At the GGA-PBE level, Li2TcO3 (C2/m, #12) shows a ΔE_f of -1.8 eV per atom.